DFT results

formula, space group, method, result
USc3S6, P2_1/m, DFT-r2SCAN, "conduction-band density-of-states effective mass 5.2 mₑ; effective density of states in the conduction band at 300 K 3e+20 cm⁻³; spacing of the two lowest conduction bands in the spin channel of the CBM 0.02 eV; mh 4.0 mₑ; m*_DOS,h 4.3 mₑ; hole effective density of states (Nv) at 300 K 2.2e+20 cm⁻³"
La3Au4Si2, C2/m, DFT-r2SCAN, electronic density of states at the Fermi level N(EF) 0.31 per eV per atom
Sn2InMgBa, I-4m2, DFT-r2SCAN, unscreened free-carrier plasma energy ħω_p 3.96 eV; unscreened plasma energy (minimum over polarisation directions) 2.97 eV; energy of the lowest plasmon mode 10.95 eV; total solar absorptance of an opaque surface 46 %; visible transmittance T_vis at a film thickness of 10 nm 19 %; hyperbolic bandwidth 0.00 eV
TcLiCsI6, P312, r2SCAN+rVV10, absolute local spin moment on Tc including SOC 2.31 Bohr magnetons